Calculated properties

r2SCAN+rVV10 predicts that PdTeI2 (P-1) (remark: without LO-TO splitting) has a top zone-centre optical mode of 205 cm^-1. DFT (PBEsol) gives AuK4RbAs2 (R-3m) (remark: doubtful) a low-frequency dielectric constant of 15.2.